DFT results

Calculations on BaAl2O4 (space group P6322) (-1.5% uniaxial strain along [1-100]) with r²SCAN yield a lowest zone-center optical phonon frequency (negative if imaginary) of 64.20 1/cm.

With HSE06, we obtain for CdAs₂PbO₆ (space group R3) a lowest zone-center optical phonon frequency (negative if imaginary) of 29.45 1/cm.

With r²SCAN, we obtain for EuMnCoP₂ (space group I4̄m2) (remark: doubtful: it relaxed to a cell whose proportions differ from the given one's by over 8%) a lowest zone-center optical phonon frequency (negative if imaginary) of 89.40 1/cm.

Calculations on Sb₂S₃ (space group P2₁/c) (+0.8% (010) biaxial strain) with r2SCAN+D3(BJ) yield a lowest zone-center optical phonon frequency (negative if imaginary) of 28.36 1/cm.